Calculated properties

Formula & Symmetry & Case & Theory & Result \\
\hline
La$_{3}$In$_{2}$Ga$_{4}$ & C2/m & - & r²SCAN & reflectance (450 nm) 48 %; reflectance (550 nm) 45 %; reflectance (633 nm) 46 %; reflectance (650 nm) 46 % \\
Mg$_{3}$Au & P6$_{3}$cm & - & r²SCAN & colour CIELAB (L*) 88; colour CIELAB (a*) -2; colour CIELAB (b*) -1; colour CIELAB (C*) 2 \\
Sr4OBr6 & P63mc & - & r²SCAN+rVV10 & isochoric specific heat at 298 K 0.311 J/(g K) \\
BaCaSi & F$\bar{4}$3m & - & r²SCAN+rVV10 & shear modulus 13 GPa; Young's modulus 35 GPa \\
In$_{4}$NSb$_{2}$As & Cm & - & MACE-MPA-0 (machine-learned potential) & volume 28.3 Å³/atom \\
KLiMgCl$_{4}$ & P2$_{1}$/m & - & r²SCAN+rVV10 shifted to the HSE06 gap & refractive index at 589 nm (along b) 1.62; refractive index at 589 nm (at 17° from c) 1.63; refractive index at 589 nm (at 29° from a) 1.64 \\
BaCu$_{2}$S$_{2}$ & P$\bar{3}$m1 & - & r²SCAN+rVV10 & shear modulus 25 GPa; Young's modulus 68 GPa \\
Ca$_{4}$GaNbO$_{8}$ & P2$_{1}$/c & - & r²SCAN & electron mass (along b) 3.1 m_e; electron mass (at 6° from c) 5.7 m_e; electron mass (at 6° from the normal to the bc plane) 16 m_e \\
SrMgAl$_{4}$ & P6/mmm & -1% uniaxial strain along [11-20] & HSE06 & lowest optical phonon at the zone centre (negative if imaginary) 87.43 cm⁻¹ \\
NaPt$_{2}$Se$_{3}$ & P$\bar{3}$m1 & - & r²SCAN & calculated least direct gap 1.05 eV; calculated band gap with spin-orbit coupling 0.86 eV \\
LiOsF$_{6}$ & R$\bar{3}$ & - & r²SCAN & vibrational free energy (50 K) 58 meV/atom; vibrational free energy (100 K) 55 meV/atom; vibrational free energy (200 K) 43 meV/atom; vibrational free energy (298 K) 22 meV/atom; vibrational free energy (600 K) -79 meV/atom; vibrational free energy (1000 K) -269 meV/atom \\
CuSnP$_{2}$ & I$\bar{4}$2d & - & r²SCAN & volume 21.1 Å³/atom \\